DFT results

A two-dimensional (2D) nanosheet of zirconium monochloride (ZrCl) (2L, parallel, top-layer Cl over bottom-layer Zr) was studied in PBE+D3(BJ), where its bilayer binding energy equals 0.323 J/m2.
Within r2SCAN+D3(BJ), a two-dimensional (2D) nanosheet of Sb2Se2Te (bilayer, 180° twist, Se on top of Te) is found to have a bilayer binding energy of 0.323 J/m2.
Within PET-OMAD-S+D3(BJ) (machine-learned potential), a two-dimensional (2D) nanosheet of tungsten disulfide (WS2) (parallel-stacked bilayer, S on top of S) is found to have a bilayer binding energy of 0.620 J/m2.
Within PET-OMat-S+D3(BJ) (machine-learned potential), a two-dimensional (2D) nanosheet of molybdenum disulfide (MoS2) (parallel-stacked bilayer, S on top of S) is found to have a bilayer binding energy of 0.350 J/m2.
A two-dimensional (2D) nanosheet of ScSbSeTe2 (bilayer, one layer rotated by 180°, Se over deeper-lying Te) was studied in PET-OMAD-S+D3(BJ) (machine-learned potential), where its bilayer binding energy equals 0.668 J/m2.
Within rev-vdW-DF2, a two-dimensional (2D) nanosheet of SnBiSbS4 (parallel-stacked bilayer, S on top of S) is found to have a bilayer binding energy of 0.169 J/m2.
Within PET-MAD-S 1.6+D3(BJ) (machine-learned potential), a two-dimensional (2D) nanosheet of BiSbSe2Te (2L, parallel, top-layer Se over bottom-layer Sb) is found to have a bilayer binding energy of 0.324 J/m2.
A two-dimensional (2D) nanosheet of hafnium diselenide (HfSe2) (parallel-stacked bilayer, Se on top of Se) was studied in PBE+D3(BJ), where its bilayer binding energy equals 0.277 J/m2.
A sheet of SbGaSe2S (two layers, turned 180°, Se over S) was studied in PET-MAD-S 1.6+D3(BJ) (machine-learned potential), where its bilayer binding energy equals 0.212 J/m2.
Within PET-OMAD-S+D3(BJ) (machine-learned potential), a two-dimensional (2D) nanosheet of tin disulfide (SnS2) (bilayer, parallel stacking, S above subsurface S) is found to have a bilayer binding energy of 0.466 J/m2.
Within PET-OMAD-S+D3(BJ) (machine-learned potential), a two-dimensional (2D) nanosheet of gallium(II) sulfide (GaS) (bilayer, 180° twist, S on top of Ga) is found to have a bilayer binding energy of 0.426 J/m2.
A sheet of SbBiSeTe2 (two layers, turned 180°, Te over Te) was studied in PBE+D3(BJ), where its bilayer binding energy equals 0.237 J/m2.
A two-dimensional (2D) nanosheet of lead selenide (PbSe) (2L, parallel, top-layer Pb over bottom-layer Se) was studied in LDA, where its bilayer binding energy equals 0.129 J/m2.
Within SevenNet-l3i5+D3(BJ) (machine-learned potential), a two-dimensional (2D) nanosheet of bismuth telluride (Bi2Te3) (2L, parallel, top-layer Te over bottom-layer Bi) is found to have a bilayer binding energy of 0.362 J/m2.
Within LDA, a sheet of InSe (two layers, turned 180°, Se over Se) is found to have a bilayer binding energy of 0.076 J/m2.
Within PET-MAD-S 1.6+D3(BJ) (machine-learned potential), a sheet of MgI2 (two layers, parallel, I over I) is found to have a bilayer binding energy of 0.127 J/m2.
A sheet of BSb (two layers, parallel, Sb over B) was studied in LDA, where its bilayer binding energy equals 0.433 J/m2.
A two-dimensional (2D) nanosheet of CdSc2Se4 (2L, parallel, top-layer Se over bottom-layer Sc) was studied in PET-OMat-S+D3(BJ) (machine-learned potential), where its bilayer binding energy equals 0.332 J/m2.
Within PBE+D3(BJ), a two-dimensional (2D) nanosheet of GeScSbSe4 (bilayer, 180° twist, Se on top of Sb) is found to have a bilayer binding energy of 0.373 J/m2.
A two-dimensional (2D) nanosheet of In2SeS (2L, parallel, top-layer S over bottom-layer Se) was studied in PBE+D3(BJ), where its bilayer binding energy equals 0.187 J/m2.
A two-dimensional (2D) nanosheet of bismuth selenide (Bi2Se3) (parallel-stacked bilayer, Se on top of Se) was studied in SevenNet-l3i5+D3(BJ) (machine-learned potential), where its bilayer binding energy equals 0.204 J/m2.